Computed values

With r2SCAN with HSE06's shift, we obtain for amorphous Ge7Se73Te20 (remark: a learned potential made the glass) a RI at 1550 nm of 3.216.

With r2SCAN with HSE06's shift, we obtain for amorphous Ge30Te54Se16 (remark: a learned potential made the glass) a RI at 1550 nm of 3.918.

Calculations on amorphous Ga23Se70Te7 with r2SCAN with HSE06's shift (remark: a learned potential made the glass) yield a RI at 1550 nm of 3.007.

With r2SCAN with HSE06's shift, we obtain for amorphous Ge21Te46S25Se8 (remark: a learned potential made the glass) a RI at 1550 nm of 3.281.

With r2SCAN with HSE06's shift, we obtain for glassy Ge0.26Se0.4S0.34 (remark: a learned potential made the glass) a RI at 1550 nm of 2.299.